the PtSi(011)/CaMg<sub>2</sub>Sb<sub>2</sub>(10-11) interface was studied in r2SCAN+rVV10 (remark: this method failed a lab check: work of separation), where its work of separation equals 1.18 J/m².
Sc4Si3 in Cmcm was studied in r²SCAN (remark: the magnetic order is undecided), where its largest atomic magnetic moment equals 0.12 μB, its magnetisation μ<sub>0M</sub> equals 0.04 T, its abs(P(E<sub>F</sub>)) equals 16 % and its ferromagnetic stabilization energy relative to the lowest competing magnetic order equals 1 meV per magnetic atom.
Mo<sub>2</sub>Rh<sub>2</sub>Pt<sub>5</sub> in #12 was studied in r²SCAN, where its ε′(633 nm) equals -14 and its imaginary part of the dielectric constant at a wavelength of 633 nm equals 50.
Within HISS, Nb4V2C3 in P31m is found to have a calculated energy gap of 0.0 eV.